Simulation summary

Fr₄TlCl₅ (space group I4) | r2SCAN+rVV10 | VB1–VB2 splitting 0.68 eV
C₁₀H₁₂N₂O₂S (space group P-1) | r2SCAN+rVV10 | VB1–VB2 splitting 0.10 eV
C₈H₁₂O₈Si (space group P-42₁c) | r2SCAN+rVV10 | VB1–VB2 splitting 0.00 eV
SrSi2-type barium silicide | DFT-r2SCAN | VB1–VB2 splitting 0.40 eV
RbInI₄ (space group R3c) | r2SCAN+rVV10 | VB1–VB2 splitting 0.00 eV
Th2N2Te (space group I4/mmm) | DFT-r2SCAN | VB1–VB2 splitting 0.00 eV
K₂TiF₈ (space group C2/m) | DFT-r2SCAN | VB1–VB2 splitting 0.01 eV
ordered Cd₀.₅Zn₀.₅S (space group P3m1) | DFT-r2SCAN | VB1–VB2 splitting 0.00 eV
TiPdPb (space group F-43m) | DFT-r2SCAN | VB1–VB2 splitting 0.00 eV
Na8Sb2S (space group C2/m) | r2SCAN+rVV10 | VB1–VB2 splitting 0.15 eV
C₁₄H₁₁BrO₂S (space group P2₁) | r2SCAN+rVV10 | VB1–VB2 splitting 0.00 eV
α-BaSn(PO₄)₂ | DFT-r2SCAN | VB1–VB2 splitting 0.06 eV